First-principles data

Task: estimate the revPBE result for LaGa2 (P6/mmm, no. 191) (lattice parameters set to YGa2 values).
Answer: DOS near E_F (about ±0.2 eV) 0.604 states/eV per atom and mean Fermi speed 4.309 10⁵ m/s

Task: estimate the r2SCAN result for HfMoSi (P3m1, no. 156).
Answer: DOS near E_F (about ±0.2 eV) 0.508 states/eV per atom, mean Fermi speed 4.025 10⁵ m/s, Hill-averaged shear modulus G_H 42.22 GPa, VRH Young's modulus 115.9 GPa, elastic stiffness coefficient c11 207.3 GPa and elastic stiffness coefficient c12 100.1 GPa

Q: What does BLYP give for AlB2-type YB2 (P6/mmm, no. 191)?
A: The DOS near E_F (about ±0.2 eV) is 0.323 states/eV per atom, the mean Fermi speed is 5.889 10⁵ m/s, the free-carrier plasma energy averaged over all directions is 4.980 eV, the ω_p (basal plane) is 5.131 eV, the intraband plasma energy for polarisation parallel to the c axis is 4.663 eV and the mean ρ_0 × λ over crystal directions is 12.22 10⁻¹⁶ Ω m².

Q: What does vdW-DF-cx give for CoPt3GeSi3 (Pm, no. 6)?
A: The DOS near E_F (about ±0.2 eV) is 0.288 states/eV per atom.

Q: What does SCC-DFTB (tight binding) give for body-centered cubic Ag?
A: The DOS near E_F (about ±0.2 eV) is 0.349 states/eV per atom, the mean Fermi speed is 11.52 10⁵ m/s and the energy relative to fcc is 9.73 meV atom⁻¹.

Task: estimate the RPBE+D3 result for a freestanding sheet of SnTe2 (remark: doubtful).
Answer: DOS near E_F (about ±0.2 eV) 0.463 states/eV per atom

Task: estimate the LDA result for NbP (P-6m2).
Answer: DOS near E_F (about ±0.2 eV) 0.265 states/eV per atom and mean Fermi speed 3.217 10⁵ m/s

Task: estimate the PBEsol result for TaSiC2 (P-4m2).
Answer: DOS near E_F (about ±0.2 eV) 0.240 states/eV per atom, Hill-averaged shear modulus G_H 79.33 GPa, VRH Young's modulus 212.2 GPa, elastic stiffness coefficient c11 396.0 GPa, elastic stiffness coefficient c12 96.31 GPa and elastic stiffness coefficient c13 159.3 GPa